DFT results

r²SCAN run on Ag4Ir6O19 (space group Imm2) finished: magnetic moment = 0.00 μB/formula unit
r²SCAN+rVV10 run on Co2KNd2Si2 (space group No. 139) (remark: 4f moments left out; the magnetic order is undecided) finished: total magnetic moment per formula unit = 1.14 μB
r²SCAN run on Pt3Ta (space group No. 194) finished: total spin moment per formula unit = 0.00 μB
GGA-PBEsol run on Ba2O6RuV (space group No. 123) (remark: doubtful; another spin order may be lower) finished: magnetic moment = 1.38 μB per formula unit
r²SCAN+rVV10 run on Cu2HgS4Si (space group No. 121) finished: net moment = 0.00 μB per formula unit
r²SCAN run on Pt4Sc5Si6 (space group No. 71) finished: net moment = 0.00 μB per formula unit
r²SCAN run on B4IrRuZr2 (space group No. 31) finished: total spin moment = 0.00 μB/formula unit
rev-vdW-DF2 run on Cl3H3O (space group No. 8) finished: total spin moment = 0.00 μB per formula unit
GGA-PBEsol run on NbNi8 (space group I4/mmm) finished: net moment per formula unit = 0.82 μB
LDA run on Hf3Cr3C4 (space group P3m1) (remark: doubtful; another spin order may be lower) finished: magnetic moment = 1.91 μB per formula unit
r²SCAN run on LiYVO4 (space group P4/nmm) finished: magnetic moment = 0.00 μB/formula unit
HSE run on O3TiZn (space group No. 70) finished: net moment per formula unit = 0.00 μB
r²SCAN run on CrIr3O6 (space group No. 65) finished: net magnetic moment per formula unit = 0.00 μB
HSE run on Cu3Nb2O8 (space group P-1) (remark: not the ground state) finished: magnetic moment per formula unit = 3.00 μB
r²SCAN run on CoGa4Th (space group No. 63) finished: net magnetic moment per formula unit = 0.00 μB
r²SCAN+rVV10 run on CoInIrS4 (space group No. 12) finished: net magnetic moment per formula unit = 0.00 μB
r²SCAN run on Ni3Ir13 (space group Amm2) finished: net moment = 0.00 μB/formula unit
r²SCAN run on Li3CrH2O2 (space group Cmmm) finished: net magnetic moment = 0.00 μB per formula unit
r²SCAN run on Ni5Ti7Zr (space group No. 44) finished: net moment per formula unit = 0.00 μB
r²SCAN run on GaIrO4 (space group I41md) finished: net moment = 0.00 μB per formula unit
r²SCAN run on Ir2NdSi2 (space group No. 129) (remark: 4f moments left out) finished: magnetic moment = 0.00 μB/formula unit
GGA-PBEsol run on FePdS2 (space group No. 187) (remark: doubtful; another spin order may be lower) finished: total magnetic moment per formula unit = 1.07 μB
LDA run on Au2CoCuSn2 (space group No. 12) finished: total spin moment per formula unit = 0.00 μB
r²SCAN run on Mn2Cu3ZnF12 (space group Cmmm) (remark: another spin order may be lower) finished: magnetic moment per formula unit = 12.91 μB
LDA run on VFe2Co (space group P4/mmm) (remark: doubtful) finished: magnetic moment = 4.29 μB/formula unit
r²SCAN run on CrCoP (space group Pnma) (remark: the magnetic order is undecided) finished: total magnetic moment = 1.4 μB per formula unit
r²SCAN run on AgCu3P8 (space group No. 14) finished: magnetic moment per formula unit = 0.00 μB
vdW-DF2 run on CFeGaZr2 (space group No. 123) (remark: not the ground state) finished: magnetic moment = 1.94 μB/formula unit
optB86b-vdW run on CaAg2(CO3)2 (space group R-3) finished: net magnetic moment = 0.00 μB/formula unit
r²SCAN+rVV10 run on Cu2PuRa2Se5 (space group No. 12) finished: net moment = 0.00 μB/formula unit
r²SCAN+rVV10 run on AuMgS4ScSi (space group No. 148) finished: magnetic moment per formula unit = 0.00 μB
r²SCAN run on BaNaO3Tl (space group No. 9) finished: total magnetic moment per formula unit = 0.00 μB